Computed values

crystal, space group, functional, v_t (polycrystal) [km/s], elastic Debye temperature θ_D [K]
orthorhombic ZnCu2GeTe4, "Ama2, No. 40", MACE-MPA-0 (machine-learned potential), 1.772, 193.8